Ba3Ge2N2 in P21/m; r²SCAN+rVV10; interband ε2 (3 eV): 7.1; interband ε2 (5 eV): 5.7
Co7Ni in Fm-3m; EAM (force field); longitudinal speed of sound in a polycrystal: 5.457 km/s; transverse speed of sound in a polycrystal: 2.686 km/s; elastic Debye temperature: 402.0 K
Rb2Al2Sb2O7 in P-3m1; r2SCAN meta-GGA; electron Frohlich coupling: 3.02; electron polaron binding: 132 meV; electron polaron mass: 1.4 m_e; hole Frohlich coupling: 8.38; mean longitudinal polar phonon: 42 meV
C8H4F4N2O4 in C2/c; r²SCAN+rVV10; electron effective mass: 8.20 electron masses
CsBr4Cl in I41/amd; r²SCAN+rVV10 shifted to the HSE06 gap; refractive index at 589 nm (across c): 4.60; refractive index at 589 nm (along c): 1.64
PdAuZn4 in C2/m; r2SCAN meta-GGA; reflectance (450 nm): 56 %; reflectance (550 nm): 66 %; reflectance (633 nm): 74 %; reflectance (650 nm): 74 %
hexagonal Zr (0001) grown on cubic GeTe (111); r²SCAN+rVV10; shortest distance across: 2.79 Å; interface dipole: 0.04 eV
C5H3BrN2S in P21/c; r²SCAN+rVV10; hole mass (along b): 4.1 m_e; hole mass (at 33° from the normal to the bc plane): 12 m_e; hole mass (at 15° from [10−1]): 46 m_e
Mg6ZnBi in Amm2; r2SCAN meta-GGA; mean Bader basin volume (Mg): 11.1 Å³; mean Bader basin volume (Zn): 40.5 Å³; mean Bader basin volume (Bi): 49.8 Å³
Cd2AsBr in I-42d; r²SCAN+rVV10; formation energy: -0.44 eV per atom
In4Pd4BiSb3 in P-43m; AM05; density of states within about 0.4 eV of the Fermi level: 0.409 states/eV per atom
Cs2Am3O6 in C2/m; r2SCAN meta-GGA; sizes of spin moments (with spin-orbit coupling, Am): 4.99 μB; net spin moment (with spin-orbit coupling): 16.49 μB per formula unit